NbC (niobium carbide) (P6_3/mmc, #194); GGA-PBEsol; unit cell volume: 43.95 Å³; number of formula units Z: 2
Pd4Ni3Cu6Ga (R3); GGA-PBE; unit cell volume (hexagonal axes): 546.8 Å³; number of formula units Z: 3
LiF (lithium fluoride); PET-OMATPES (a learned potential that was trained on r²SCAN), at its own relaxed structure and not DFT's; volume of the conventional unit cell: 62.56 Å³; number of atoms in the cell: 8
wurtzite CdSe; GGA-PBEsol; volume of the conventional unit cell (4 atoms): 112.5 Å³; volume per atom: 28.13 Å³
Al5PAs4 (R-3m, #166); r²SCAN; unit-cell volume (hexagonal axes): 532.1 Å³; number of formula units Z: 3; volume per atom: 17.74 Å³
SrPbH6 (strontium lead hydride) (R-3, #148); LDA (remark: doubtful); volume of the conventional unit cell (hexagonal axes): 269.8 Å³; number of formula units Z: 3; volume per atom: 11.24 Å³
HgCd3Se4 (mercury cadmium selenide) (P-43m, #215); HSE; unit cell volume: 232.6 Å³; number of formula units Z: 1
Zr3N (zirconium nitride) (P6_322, #182); r²SCAN; volume of the unit cell: 146.5 Å³; number of atoms in the cell: 8; volume per atom: 18.31 Å³
Ge2ICl3 (Pm); r²SCAN+rVV10; volume of the conventional unit cell (6 atoms): 175.4 Å³; volume per atom: 29.23 Å³
Ca2Hf3O8 (calcium hafnium oxide) (C2/m, #12); PBE0; cell volume: 367.9 Å³; number of formula units Z: 2
Mg4Al2Te7 (magnesium aluminum telluride) (C2, #5); r²SCAN; unit-cell volume (26 atoms): 870.5 Å³
Pb4CdTe5 (lead cadmium telluride) (I4/mmm, #139); GFN1-xTB (tight binding); volume of the unit cell (Z = 2): 600.1 Å³
NbW2VC4 (Cmm2); HSE; conventional cell volume (16 atoms): 164.4 Å³
intermetallic Ti4PtAl7 (Pmmm, #47); r²SCAN; cell volume (Z = 1): 186.5 Å³
Ge7Sb (R3m, #160); r²SCAN; volume of the conventional unit cell (hexagonal axes, 24 atoms): 493.5 Å³; volume per atom: 20.56 Å³
NaCrF3 (sodium chromium fluoride) (Cmcm, #63); GGA-PBE; unit cell volume: 254.4 Å³; number of atoms in the cell: 20
InZr2S4 (indium zirconium sulfide) (P2/m, #10); r²SCAN+rVV10; cell volume V (Z = 1): 176.0 Å³
intermetallic Co4AgPd (P4/mmm, #123); PET-OMat-S (machine-learned potential); unit cell volume (6 atoms): 77.02 Å³
GeRu2O7 (P2_1/c, #14); r²SCAN+rVV10; unit cell volume: 805.6 Å³; number of formula units Z: 8; volume per atom: 10.07 Å³
Rb4In2Te5 (rubidium indium telluride) (P-1, #2); r²SCAN+rVV10; cell volume V: 919.4 Å³; number of formula units Z: 2; volume per atom: 41.79 Å³
NaCl-type CeSb; GGA-PBEsol; volume of the unit cell (Z = 4): 245.7 Å³
Al4SbP3 (P-43m); GFN1-xTB (tight binding); unit cell volume: 176.8 Å³; number of formula units Z: 1; volume per atom: 22.10 Å³
Fe2NiBe4Si2 (iron nickel beryllium silicide) (Fddd, #70); r²SCAN; unit cell volume (72 atoms): 670.3 Å³; volume per atom: 9.310 Å³
Mg4Ta4FeRu3Ni4 (P-43m, #215); GGA-PBEsol; unit cell volume (16 atoms): 226.3 Å³